HSE06 predicts that FeMn4O8 (C2/m) has a theoretical energy gap of 1.46 eV.
r2SCAN predicts that F9PbRb3Zn2 (P-3m1) has an E_form of -2.76 eV/atom.
r2SCAN predicts that BaFO2Sc (P4/mmm) has a bulk elastic modulus of 128 GPa.
r²SCAN+U gives B2MnO4 (C2/c) a minimum boron–oxygen bond distance d_min of 1.44 Å and a minimum manganese–oxygen bond distance d_min of 2.14 Å.
r²SCAN+rVV10 predicts that Ca2IrSb2 (C2/m) has a N(EF) with SOC of 0.46 per eV per atom.
r2SCAN gives CoCs2O12Pu3 (R-3m) a theoretical energy gap Eg in the insulating spin channel of 1.18 eV.
r²SCAN+U gives Ca7Mn7O21SrTi (P1) a mean atomic volume of 12.0 Å³/atom.
r²SCAN+U gives Ag2FeO4 (Fddd) a shear modulus G of 24.4 GPa, a modulus of elasticity of 67.0 GPa, a Poisson ratio of 0.37, a density ρ of 6.02 g/cm^3, a B of 76.4 GPa and a universal elastic anisotropy index of 5.2.